First-principles data

We ran r2SCAN+rVV10 on Cs3KPo2 (space group P-4m2) and found that its energy separation between the two highest valence bands is 0.03 eV.
We ran r2SCAN+rVV10 on K4Sr2TiP4 (space group Cc) and found that its energy separation between the two highest valence bands is 0.00 eV.
When samarium pyrosilicate (space group P2_1/c) is calculated with r2SCAN, the energy separation between the two highest valence bands is 0.00 eV.
When K2Al2O3F2 (space group C2/m) is calculated with r2SCAN, the energy separation between the two highest valence bands is 0.24 eV.